orthorhombic Sc5Si2Se2 [#64] | r²SCAN | magnetic moment: 2.23 μB/formula unit
monoclinic Ca5Ba7 [#12] | r²SCAN | total spin moment per formula unit: 0.82 μB
MnRh2O4 [Fd-3m] | r2SCAN+U | magnetic moment: 0.00 μB per formula unit
rutile-type cobalt difluoride | GGA-PBEsol (remark: in its own antiferromagnetic order) | net magnetic moment: 0.00 μB/formula unit
hexagonal Au3Ru [#187] | AM05 (remark: another spin order may be lower) | total magnetic moment: 0.84 μB/formula unit
cubic FeNaCs2Br6 [#225] | PBEsol+SOC (remark: not the ground state) | magnetic moment per formula unit: 4.99 μB
Heusler FeCo2Si | r²SCAN | net moment: 5.98 μB per formula unit
monoclinic VTi2FeO7 [#9] | r2SCAN+U | total magnetic moment per formula unit: 0.00 μB
tetragonal CaTl2F4 [#139] | r²SCAN | net magnetic moment: 0.00 μB/formula unit
rhombohedral Sn2Au3Co3 [#166] | vdW-DF-cx (remark: another spin order may be lower) | total spin moment: 3.39 μB/formula unit
tetragonal Al2Co2La [#139] | r²SCAN | total spin moment: 0.00 μB per formula unit
tetragonal Al2GeTe [#122] | HSE06+D3 | magnetic moment: 0.00 μB per formula unit
AlCoCuNi [Pmmm] | HSE (remark: another spin order may be lower) | magnetic moment: 1.7 μB/formula unit
orthorhombic Al4MnTh2 [#63] | GGA-PBE | magnetic moment per formula unit: 0.00 μB
monoclinic MgCa5P4 [#11] | r2SCAN+rVV10 | net magnetic moment: 0.00 μB/formula unit
perovskite OsNaO3 | r²SCAN | magnetic moment: 0.00 μB per formula unit